Computed values

I2 Sr2 Te1 in P-3m1 | PET-OMat-S+D3(BJ) (machine-learned potential) | unit cell volume: 205.8 Å³ | number of formula units Z: 1
W1 Zr3 in Pm-3n | GGA-PBE | unit cell volume (Z = 2): 165.8 Å³ | volume per atom: 20.72 Å³
S2 Se1 Zn3 in P3m1 | optB88-vdW | unit cell volume (12 atoms): 258.4 Å³ | volume per atom: 21.53 Å³
HfZr5In2 in Pbam | r²SCAN | volume of the conventional unit cell: 354.2 Å³ | number of atoms in the cell: 16 | volume per atom: 22.14 Å³
magnesium plumbide in P-3m1 | GGA-PBEsol | cell volume: 74.92 Å³ | number of atoms in the cell: 3
Ag2 Cl5 Li2 in Ima2 | r²SCAN | unit cell volume (Z = 4): 842.0 Å³
Cs1 Te2 Tl1 in I-4m2 | r2SCAN+rVV10 | cell volume: 325.5 Å³ | number of formula units Z: 2
Bi1 Hg1 I1 O2 in Cmcm | r2SCAN+rVV10 | volume of the unit cell: 419.0 Å³ | number of atoms in the cell: 20
Ba1 C2 W1 in P1 | r2SCAN+rVV10 | cell volume (Z = 20): 1526 Å³ | volume per atom: 19.07 Å³
Mg1 O3 Zn2 in Cmc2_1 | GGA-PBE | unit-cell volume: 294.6 Å³ | number of atoms in the cell: 24
Cu1 Ir1 Mg4 in P4/mmm | BLYP | unit cell volume (Z = 1): 127.1 Å³ | volume per atom: 21.19 Å³
Ga2 La1 Mg1 Ni2 in P-3m1 | BLYP | cell volume V (6 atoms): 115.2 Å³
Be3 Hg1 S3 Se1 in P3m1 | B3LYP | volume of the unit cell (Z = 1): 145.6 Å³
titanium tin carbide MAX phase in P6_3/mmc | revPBE+D3 | conventional cell volume (8 atoms): 113.8 Å³ | volume per atom: 14.22 Å³
W5TiN6 in P3m1 | PET-OMat-S (machine-learned potential) | cell volume: 143.4 Å³ | number of formula units Z: 1
lead bromide in P6_3mc | rev-vdW-DF2 | conventional cell volume (6 atoms): 212.4 Å³
Co1 Re1 W2 in Cmcm | r²SCAN | conventional cell volume (Z = 4): 232.2 Å³
zinc-blende gallium nitride | GFN1-xTB (tight binding) | conventional cell volume (8 atoms): 103.2 Å³
Ca2PtSiI in R3m | r²SCAN | unit cell volume (hexagonal axes, Z = 3): 393.8 Å³
B1 Be1 Ta2 in P2_1/m | r²SCAN | volume of the unit cell: 96.00 Å³ | number of atoms in the cell: 8
Cu1 O2 Sn1 in P4mm | PBE+D3(BJ) | unit cell volume: 61.02 Å³ | number of atoms in the cell: 4
Cu1 Lu3 O6 in P-1 | r2SCAN+U | unit cell volume (10 atoms): 122.0 Å³
PdAu2 in Cmcm | EAM (force field) | cell volume V: 194.5 Å³ | number of atoms in the cell: 12
Cu3 Sc1 Se3 in R-3 | r²SCAN | volume of the unit cell (hexagonal axes): 775.7 Å³ | number of formula units Z: 6
O5 Pb1 Sn3 in P2_1 | r²SCAN | unit cell volume (18 atoms): 300.6 Å³ | volume per atom: 16.70 Å³
A15 vanadium-gallium in Pm-3n | vdW-DF3-opt2 | cell volume V (8 atoms): 106.9 Å³
Al4 As1 Ga2 N5 in Cm | HSE06 | cell volume (Z = 2): 295.0 Å³
Li2Pd3B in P4332 | LAK | unit-cell volume (Z = 4): 328.1 Å³
Sc2HfO in Cmmm | BEEF-vdW | volume of the unit cell: 139.5 Å³ | number of formula units Z: 2
Cd3In2GeO8 in Cm | SevenNet-0 (machine-learned potential) | volume of the unit cell: 397.2 Å³ | number of formula units Z: 2
Ag1 O3 Rh1 in P-1 | r2SCANh | unit-cell volume: 126.2 Å³ | number of atoms in the cell: 10
Bi2 Cr5 O18 in C2 | r2SCAN+rVV10 | volume of the unit cell (Z = 2): 749.0 Å³